Calculated properties

| compound | symmetry | system | functional | remark | net moment [μB/atom] |
|---|---|---|---|---|---|
| tetragonal FeTiO4 | I41md | - | r2SCAN+U | - | 0.7 |
| hexagonal LaNi4Ge | P-6m2 | - | r2SCAN | - | 0.0 |
| YAu3F6 | P-31m | - | r2SCAN | - | 0.0 |
| LiMgCu | I4mm | - | r2SCAN | - | 0.0 |
| full-Heusler LiRhGa2 | - | - | PBE | - | 0.0 |
| orthorhombic CsBaBr3 | Cmcm | - | r2SCAN+rVV10 | - | 0.0 |
| tetragonal Lu2Ti2O5Se2 | I4/mmm | - | r2SCAN | - | 0.0 |
| trigonal Ni19O20 | P-3m1 | - | r2SCAN+U | the magnetic order is undecided | 0.1 |
| Rh3Sn | I4/mmm | - | r2SCAN | - | 0.2 |
| orthorhombic MoAg2 | Immm | in the MoPt2 lattice | r2SCAN | - | 0.3 |
| monoclinic BaLu2F8 | C2/m | - | HSE06 | - | 0.0 |
| Rb2PbF6 | P63mc | - | r2SCAN | - | 0.0 |
| CsTaSeF4 | Ama2 | - | r2SCAN+rVV10 | - | 0.0 |
| trigonal Sc2MoC2N | P-3m1 | - | r2SCAN | - | 0.0 |
| tetragonal UIr2Be2 | I4/mmm | - | r2SCAN | - | 0.0 |
| CaSb2Br2 | R-3m | - | r2SCAN+rVV10 | - | 0.0 |
| rhombohedral CsVF3 | R-3m | - | r2SCAN | - | 0.0 |
| Li5BrCl4 | Cmcm | - | PBE | - | 0.0 |
| monoclinic OsPS | P21/c | - | r2SCAN | - | 0.0 |
| vacancy-ordered double perovskite Cs2HfI6 | - | - | r2SCAN+rVV10 | - | 0.0 |
| Fe2SnS4 | I4 | - | r2SCAN | - | 0.0 |
| cubic Li3Au | Fm-3m | - | r2SCAN | - | 0.0 |
| ThRh2Si2 | I4/mmm | - | r2SCAN | - | 0.0 |
| cubic NaCuH3 | Pm-3m | - | r2SCAN | - | 0.0 |
| tetragonal ScRhAl5 | P4/mmm | - | PBEsol | - | 0.0 |
| monoclinic KSr3Mg4Rh2 | Pm | - | r2SCAN | - | 0.0 |
| Mg8H15F | Cm | - | HSE06 | - | 0.0 |
| rhombohedral Sr2Rh3Pd | R-3m | - | PBEsol | - | 0.0 |
| tetragonal LaIr2B2C | I4/mmm | - | r2SCAN | - | 0.0 |
| tetragonal BiThTe | P4/nmm | - | optB86b-vdW | - | 0.0 |
| hexagonal CaBePH | P63mc | - | r2SCAN | - | 0.0 |
| hexagonal ScAuGe | P63mc | - | PBEsol | - | 0.0 |